Computed values

When a dilute Pd solute in Si4Ti5 [P4_12_12] is calculated with r2SCAN, the enthalpy of solution of Pd is -0.35 eV, the dissolution energy of palladium at saturation is 0.67 eV and the ΔV per Pd atom is -2.8 Å³.